We ran hybrid DFT (HSE06) on Sc2Rb2F4Br3Cl (I4mm) and found that its cell volume (24 atoms) is 600.0 Å³ and its volume per atom is 25.00 Å³.

We ran DFT (r2SCAN) on Co2MgP2 (I4/mmm) and found that its cell volume is 125.2 Å³ and its number of atoms in the cell is 10.